Computed values

When tetragonal Al4 Fe5 Si1 [P4/mmm, no. 123] is calculated with PBEsol+DMFT, the electronic specific heat coefficient is 45.91 mJ/(mol K²).

When orthorhombic Ac2 Hg1 In1 [Pmma, no. 51] is calculated with r²SCAN, harmonic, at constant volume, the C_V(298 K) from r2SCAN harmonic phonons is 98.8 J/(mol K).

When monoclinic Cr4 Cu3 In2 Se12 [C2/m, no. 12] is calculated with r2SCAN meta-GGA, the energy above hull (E_hull) is 50 meV/atom, the cohesion energy is 3.51 eV atom⁻¹, the N(E_F) is 0.52 per eV per atom, the unrenormalized Sommerfeld coefficient γ_0 is 25.8 mJ/(mol K²) and the ρ_calc is 5.83 g/cm³.

When monoclinic Ba4 Pd1 Pt1 [C2/c, no. 15] is calculated with r²SCAN+rVV10, the energy above hull (E_hull) is 30 meV/atom, the cohesion energy is 3.76 eV atom⁻¹, the N(E_F) is 0.51 per eV per atom, the unrenormalized Sommerfeld coefficient γ_0 is 7.14 mJ/(mol K²), the ρ_calc is 5.37 g/cm³ and the SOC-corrected formation energy is -0.490 eV atom⁻¹.

We ran r2SCAN meta-GGA on monoclinic Ag4 Sn2 Sr3 [C2/m, no. 12] and found that its energy above hull (E_hull) is 68 meV/atom, its cohesion energy is 3.01 eV atom⁻¹, its N(E_F) is 0.59 per eV per atom, its unrenormalized Sommerfeld coefficient γ_0 is 12.51 mJ/(mol K²), its ρ_calc is 6.25 g/cm³ and its SOC-corrected formation energy is -0.414 eV atom⁻¹.

When ThCr2Si2-type LaCo2P2 is calculated with r2SCAN meta-GGA, the S_vib at 50 K is 11.0 J/(mol K), the S_vib at 100 K is 39.5 J/(mol K), the S_vib at 200 K is 94.5 J/(mol K), the S_vib at 298 K is 136.5 J/(mol K), the S_vib at 600 K is 218.0 J/(mol K) and the S_vib at 1000 K is 280.5 J/(mol K).

When orthorhombic Ag5 Cu1 Ti4 [Amm2, no. 38] is calculated with PBEsol+DMFT, the electronic specific heat coefficient is 54.76 mJ/(mol K²).

We ran r²SCAN+rVV10 on trigonal Se4 Te2 V1 W2 [P3m1, no. 156] and found that its energy above hull (E_hull) is 97 meV/atom, its cohesion energy is 4.67 eV atom⁻¹, its N(E_F) is 0.05 per eV per atom, its unrenormalized Sommerfeld coefficient γ_0 is 1.08 mJ/(mol K²), its ρ_calc is 7.99 g/cm³ and its SOC-corrected formation energy is -0.476 eV atom⁻¹.

We ran r²SCAN+U+rVV10 on FeI2 [C2/m] and found that its S_vib at 50 K is 26.4 J/(mol K), its S_vib at 100 K is 62.7 J/(mol K), its S_vib at 200 K is 109.5 J/(mol K), its S_vib at 298 K is 138.3 J/(mol K), its S_vib at 600 K is 189.9 J/(mol K) and its S_vib at 1000 K is 228.0 J/(mol K). As measured, FeI2 (P-3m1) has a standard entropy of 40.6 cal/(mol K) (298 K).

We ran PBEsol+DMFT on a slab model of the (100) surface of Co1 Rh2 Se6 (roughly 9 angstroms thick, using the ordered phase's crystallographic axes, outermost selenium atoms replaced by sulfur) and found that its electronic specific heat coefficient is 31.923 mJ/(mol K²).

When orthorhombic copper(II) selenide (CuSe) [Cmcm, no. 63] is calculated with r²SCAN+rVV10, the energy above hull (E_hull) is 75 meV/atom, the cohesion energy is 3.53 eV atom⁻¹, the N(E_F) is 0.42 per eV per atom, the unrenormalized Sommerfeld coefficient γ_0 is 1.98 mJ/(mol K²) and the ρ_calc is 6.04 g/cm³. As measured, CuSe (P63/mmc) has a cohesive energy of 603 kJ/mol (heats of formation) and a density of 5.99 g/cm³ (298 K).

When rhombohedral Ir5 Ni2 Y2 [R-3m, no. 166] is calculated with r2SCAN meta-GGA, the energy above hull (E_hull) is 0.0 meV/atom, the cohesion energy is 6.51 eV atom⁻¹, the N(E_F) is 0.87 per eV per atom, the unrenormalized Sommerfeld coefficient γ_0 is 18.45 mJ/(mol K²), the ρ_calc is 14.16 g/cm³ and the SOC-corrected formation energy is -0.611 eV atom⁻¹.